Simulation summary

DFT (PBEsol) gives rhombohedral PbB2HfO6 in R-3 a cell volume (hexagonal axes, Z = 3) of 364.1 Å³. PET-OMAD-S (machine-learned potential) predicts that tetragonal KN3 in P4/mmm has a volume of the unit cell (4 atoms) of 68.01 Å³.